Ge2 Sb2 Se3 Te2 in P-3m1, trigonal, start: HSE06 by G0W0 from HSE06 with spin-orbit coupling → energy margin of the topological classification (G0W0) 0.18 eV, E_inv (G0W0, negative for inverted bands) 0.18 eV